{"compound": "Ta3Ge", "space_group": "I-4", "system": "at a temperature of 300 K", "method": "r²SCAN", "remark": "metallic, and in good metals electrons carry most of the heat; the lattice part leaves out scattering by electrons, so may be too high", "κ_ph [W/m-K]": 5.6, "monoisotopic lattice thermal conductivity [W/m-K]": 5.6, "lattice thermal conductivity at a grain size of 100 nm [W/m-K]": 3.2, "lattice thermal diffusivity [mm²/s]": 2.5, "volumetric specific heat at constant volume [MJ/(m³ K)]": 2.28, "specific-heat-weighted anharmonic phonon linewidth in percent of frequency": 0.70}
{"compound": "Ti(SeO3)2", "space_group": "P2_1/c", "system": "at a temperature of 300 K", "method": "r²SCAN", "κ_ph ∥ a [W/m-K]": 1.7, "κ_L,b [W/m-K]": 1.5, "κ_ph ∥ c [W/m-K]": 1.1}
{"compound": "ZnNiF4", "space_group": "P-1", "system": "at a temperature of 300 K", "method": "r2SCAN+U", "κ_ph ∥ a [W/m-K]": 2.0, "κ_L,b [W/m-K]": 1.9, "κ_ph ∥ c [W/m-K]": 2.6}
{"compound": "AlCrSbO6", "space_group": "P4_2nm", "system": "at a temperature of 300 K", "method": "r2SCAN+U", "κ_ph ∥ a [W/m-K]": 18, "κ_L,b [W/m-K]": 18, "κ_ph ∥ c [W/m-K]": 18}
{"compound": "monoclinic libethenite (Cu2(PO4)(OH))", "system": "at a temperature of 300 K", "method": "r²SCAN", "κ_ph ∥ c [W/m-K]": 1.4}
{"compound": "α-CuAlCl4", "system": "at a temperature of 300 K", "method": "r²SCAN", "κ_ph [W/m-K]": 0.58, "monoisotopic lattice thermal conductivity [W/m-K]": 0.58, "lattice thermal conductivity at a grain size of 100 nm [W/m-K]": 0.50, "lattice thermal diffusivity [mm²/s]": 0.38, "volumetric specific heat at constant volume [MJ/(m³ K)]": 1.52, "specific-heat-weighted anharmonic phonon linewidth in percent of frequency": 7.6}
{"compound": "MgZnNI", "space_group": "Pnma", "system": "at a temperature of 300 K", "method": "r²SCAN", "κ_ph ∥ a [W/m-K]": 2.9, "κ_L,b [W/m-K]": 2.9, "κ_ph ∥ c [W/m-K]": 2.0}
{"compound": "Al2(CN2)3", "space_group": "R-3c", "system": "at a temperature of 600 K", "method": "r²SCAN", "κ_ph ∥ a [W/m-K]": 5.6, "κ_L,b [W/m-K]": 5.6, "κ_ph ∥ c [W/m-K]": 8.8}
{"compound": "ZnInAlSe4", "space_group": "I-4", "system": "at a temperature of 600 K", "method": "r2SCAN+rVV10", "κ_ph ∥ a [W/m-K]": 2.8, "κ_L,b [W/m-K]": 2.8, "κ_ph ∥ c [W/m-K]": 3.4}
{"compound": "Co(SO4)2", "space_group": "C2/m", "system": "at a temperature of 300 K", "method": "r2SCAN+U+rVV10", "κ_L,b [W/m-K]": 0.62}
{"compound": "CsGdMo2O8", "space_group": "P2/c", "system": "at a temperature of 600 K", "method": "r²SCAN", "κ_ph ∥ a [W/m-K]": 0.50, "κ_L,b [W/m-K]": 0.85, "κ_ph ∥ c [W/m-K]": 1.1}
{"compound": "SrScIrO6", "space_group": "P312", "system": "at a temperature of 600 K", "method": "r²SCAN", "remark": "metallic, and in good metals electrons carry most of the heat; the lattice part leaves out scattering by electrons, so may be too high", "κ_ph ∥ a [W/m-K]": 1.8, "κ_L,b [W/m-K]": 1.8, "κ_ph ∥ c [W/m-K]": 1.3}
{"compound": "Mg2Al2Se3S2", "space_group": "P-3m1", "system": "at a temperature of 600 K", "method": "r2SCAN+rVV10", "κ_ph ∥ a [W/m-K]": 5.6, "κ_L,b [W/m-K]": 5.6}
{"compound": "Ho6WO12", "space_group": "R-3", "system": "at a temperature of 300 K", "method": "r²SCAN", "κ_ph ∥ a [W/m-K]": 3.8, "κ_L,b [W/m-K]": 3.8, "κ_ph ∥ c [W/m-K]": 5.0}
{"compound": "AgMg3(CO3)4", "space_group": "C2", "system": "at a temperature of 600 K", "method": "r²SCAN", "κ_ph [W/m-K]": 2.1, "monoisotopic lattice thermal conductivity [W/m-K]": 2.1, "lattice thermal conductivity at a grain size of 100 nm [W/m-K]": 1.9, "lattice thermal diffusivity [mm²/s]": 0.62, "volumetric specific heat at constant volume [MJ/(m³ K)]": 3.38, "specific-heat-weighted anharmonic phonon linewidth in percent of frequency": 4.7}
{"compound": "Ca3Sn2S7", "space_group": "P63", "system": "at 600 K", "method": "r2SCAN+rVV10", "κ_ph ∥ a [W/m-K]": 1.0, "κ_L,b [W/m-K]": 1.0, "κ_ph ∥ c [W/m-K]": 2.4}